First-principles data

r2SCAN predicts that Hf5Se3S (Cm) has a volume per atom of 20.7 Å^3/atom. HSE06+BSE predicts that the strontium tantalum oxide SrTa₂O₆ (No. 12) has an EB of the lowest-lying direct exciton of 1.064 eV, an EX (lowest bright state) of 4.900 eV and a 589 nm refractive index with excitonic contributions included of 2.015. HISS+SOC gives L12 NbAl₃ a min. optical phonon freq. at Γ (imag. as negative) of 222.0 cm⁻¹. r2SCAN+rVV10 gives TlMgPO₄·6H₂O (No. 31) a number of electrons in occupied 6s states per Tl atom of 2.0, a DOS-weighted average of E − E_VBM over occupied Tl 6s states of -2.52 eV, a number of electrons in occupied 6p states per Tl atom of 0.5, a DOS-weighted average of E − E_VBM over occupied Tl 6p states of -2.17 eV, a number of electrons in occupied 1s states per H atom of 0.4 and a DOS-weighted average of E − E_VBM over occupied H 1s states of -6.78 eV. r2SCAN gives the lithium uranium nitride LiUN₂ (No. 141) a Li–N nearest-neighbor distance of 2.24 Å and a U–N nearest-neighbor distance of 2.24 Å. r2SCAN+rVV10 gives the barium titanium antimonide Ba₄TiSb₄ (No. 137) a square root of the c-axis mean-square displacement (MSD) of Ba at 298 K of 0.124 Å, a 298 K rms displacement ⟨u_⊥c²⟩^(1/2) of barium atoms of 0.123 Å, a square root of the c-axis mean-square displacement (MSD) of Ti at 298 K of 0.098 Å, a 298 K rms displacement ⟨u_⊥c²⟩^(1/2) of titanium atoms of 0.099 Å, a square root of the c-axis mean-square displacement (MSD) of Sb at 298 K of 0.122 Å and a 298 K rms displacement ⟨u_⊥c²⟩^(1/2) of antimony atoms of 0.117 Å. r2SCAN+rVV10 gives the (100) surface of ZnIn2Te4 (I-4) a surface energy σ of 0.51 J/m2. r2SCAN+rVV10 shifted to the HSE06 gap predicts that the potassium lithium protactinium sulfide K₂LiPaS₄ (No. 10) has an E_onset (direct absorption, α = 1/μm) of 3.02 eV, a calculated absorption onset energy minus bandgap of 0.15 eV, an E_onset (direct absorption, α = 10/μm) of 3.26 eV, a direct contribution to the absorption coefficient at 589 nm of 0.00 per μm and an ideal solar cell efficiency η (thickness L = 0.5 μm, direct absorption) of 4.3 %. r2SCAN predicts that Sc₃BSb (No. 221) has an EFG Vzz (Sc) of -12.5 ×10²¹ V/m², an EFG asymmetry (Sc) of 0.00, a magnitude of CQ(Sc) of 66.5 MHz, a highest nuclear quadrupole resonance frequency of scandium of 14.2 MHz, an EFG Vzz (B) of 0.00 ×10²¹ V/m² and an EFG Vzz (Sb) of 0.00 ×10²¹ V/m². r2SCAN with HSE06 band edges predicts that interstitial Si in orthorhombic MgSiN2 (Pna21) has a double donor level (2+/+) above Ev of 3.25 eV, a double donor level (2+/+) below Ec of 2.28 eV, a donor level (+/0) above Ev of 3.41 eV and a donor level (+/0) below Ec of 2.12 eV. phonons at Γ and the response to a field (r2SCAN) predicts that AgCuSiTe₃ (No. 9) (temperature: 600, bands: hse06, carriers: holes, doping: 19) has a static dielectric constant used in AMSET of 14.6 and an effective polar optical phonon energy ħω_po of 21 meV. r2SCAN gives MgAu₂Bi intermetallic (No. 123) a width of the hyperbolic frequency range of 0.00 eV and an average interband contribution to Im(ε) in the 800–2500 nm range of 25. r2SCAN+rVV10 gives Li(XeF₂)₃(AsF₆) (No. 4) a band gap pressure coefficient of -48.4 meV/GPa, a calculated slope of Eg versus the natural logarithm of volume of 0.70 eV, a calculated derivative of the smallest direct gap with respect to ln V of 0.51 eV and a bulk modulus (K) of 14.4 GPa. r2SCAN predicts that the titanium niobium antimonide Ti₃Nb₃Sb₂ (No. 155) has a mean net atomic charge of Ti from Bader analysis of 0.99 e, a mean net atomic charge of Nb from Bader analysis of -0.02 e and a mean net atomic charge of Sb from Bader analysis of -1.45 e. r2SCAN gives V₃SiC (No. 63) a compression modulus of 230 GPa. r2SCAN predicts that GdIr intermetallic (No. 63) has an enthalpy of formation of -0.74 eV per atom. r2SCAN+rVV10 with HSE06 band edges predicts that an At monovacancy in Cs₂ZnAt₄ (No. 11) (4f position, fractional coordinates 0.45, 0.51, 0.71, optimal growth conditions for forming this defect) has a defect formation energy with EF halfway between the VBM and CBM of 0.93 eV. r2SCAN gives NiIrZn intermetallic (No. 12) an enthalpy of formation of -0.16 eV per atom. r2SCAN + spin-orbit coupling predicts that MnFe₁₅ intermetallic (No. 221) has a m_orb(Mn) for M ∥ a of 0.003 μ_B. HISS gives BeZnSnPbBi₄ (No. 82) a volume per atom of 32.7 Å^3/atom. r2SCAN + spin-orbit coupling predicts that TaFeRhPt intermetallic (No. 47) has a m_orb(Ta) for M ∥ a of -0.041 μ_B, an orbital magnetic moment of tantalum with spins along the b axis of -0.043 μ_B and an orbital magnetic moment of iron with spins along the b axis of 0.076 μ_B. HSE06 predicts that CdS2O3·2H2O (P21/c) has a calculated Eg (1L) of 4.88 eV. PBEsol predicts that Ru₂Co₅Ni₃ intermetallic (No. 156) has a calculated band gap of 0.00 eV. r2SCAN + spin-orbit coupling gives C₈H₅N₄NaO₄ (No. 2) (remark: The holes are so heavy that they may hop rather than move in bands, which the calculation assumes) an intrinsic electron or hole concentration at 900 K of 2e+16 cm⁻³.